First-principles data

At the r²SCAN+rVV10 level, B2 TiTc(111) on trigonal TiS2(0001), lattice match 2 (remark: this method failed a lab check: work of separation) shows an ideal work of separation (W_sep) of 2.76 J/m².
According to PET-MAD-S 1.6 (machine-learned potential), hexagonal ZnS (+2.4% [11-20] uniaxial strain, lateral dimensions fixed) has a strain energy per atom of 4.107 meV/atom and a uniaxial stress (tension positive) of 2.775 GPa.
At the r²SCAN level, HfCrCo (space group No. 38) shows a magnetic polarization J of 0.56 T and a spin polarization ratio at the Fermi level of 2 %.
According to r²SCAN, Nb2Co6B (space group No. 225) has a bulk modulus of 222 GPa.
According to r²SCAN, open-framework Si (Si24) (space group Cmcm) (at 600 K) has a κ-weighted median phonon group velocity for transport along the most conductive direction of 3.7 km s⁻¹ and a median relaxation time τ of the heat carriers in the direction of maximum thermal conductivity of 23 ps.
At the PBEsol level, ZrTaRu2 (space group Fm-3m) shows an elastic constant C44 of 71.99 GPa, a polarization-averaged intraband plasma energy of 4.995 eV, a (ρλ)_avg over directions of 10.12 10⁻¹⁶ Ω m², a Poisson's ratio (Hill) of 0.395, a longitudinal wave velocity of the polycrystalline aggregate of 5.000 km s⁻¹ and a polycrystalline transverse sound velocity of 2.087 km s⁻¹.
At the r²SCAN+rVV10 level, C20H18N4 (space group No. 2) shows an average Bader volume of C of 10.2 Å3, an average Bader volume of H of 6.3 Å3 and an average Bader volume of N of 16.1 Å3.
According to r²SCAN+rVV10, Cr2TaTe6 (space group No. 12) has a density of states at the Fermi energy of 0.30 per eV per atom.
At the r²SCAN level, LaMg2Zn4 (space group No. 139) shows a Vzz(La) of 1.83 ×10²¹ V/m², a lanthanum electric field gradient (EFG) asymmetry parameter of 0.00, a magnitude of CQ(La) of 9.11 MHz, a La NQR frequency ν_NQR (highest line) of 1.95 MHz, a Vzz(Mg) of -0.03 ×10²¹ V/m² and a Vzz(Zn) of -2.10 ×10²¹ V/m².
At the PBEsol level, CaSn2S3 (space group P-3m1) (remark: without LO-TO splitting) shows a highest-frequency Γ mode without LO–TO splitting of 255 cm-1.
According to r²SCAN + SOC, C10H11ClO2 (space group No. 2) has a SOC-induced valence-band spin splitting of 0.00 meV, a linear spin-splitting coefficient for holes of 0.00 eV Å, a magnitude of the conduction-band spin splitting of 0.00 meV and a SOC-induced spin-splitting parameter α (conduction band) of 0.00 eV Å.
According to r²SCAN+rVV10, Cs2(HTe)(SeH) (space group No. 6) has a density-of-states mass of conduction electrons of 0.87 m₀, a CB effective density of states at 300 K of 2.1e+19 cm⁻³, a spacing of the two lowest CBs of 0.36 eV, a hole effective mass mh* of 1.3 m₀, a density-of-states mass md* for holes of 1.8 m₀ and an effective density of states at the valence band edge at 300 K of 5.9e+19 cm⁻³.
At the r²SCAN level, Mg4IrBi (space group C2/c) shows an absorption cross section per unit volume of a small sphere in water from 400 to 700 nm of 15 μm²/μm³ and an absorption cross section per unit volume of a small sphere in water from 700 to 1350 nm of 5.8 μm²/μm³.
According to r²SCAN+U, Li2CeUF8 (space group I-4) has a total magnetic moment per atom of 0.33 μ_B/atom.
At the r²SCAN level, Cs2Pd3 (space group No. 12) (remark: the magnetic order is undecided) shows a highest magnetic moment on any atom of 0.01 μB, a magnetic polarization J of 0.01 T and an absolute spin polarisation at the Fermi level of 7 %.
At the HSE06 level, double perovskite Nd2CoMnO6 (remark: 4f moments left out) shows a magnitude of the largest Mn magnetic moment within atomic spheres of 2.75 μB and a magnitude of the largest Co magnetic moment within atomic spheres of 2.56 μB.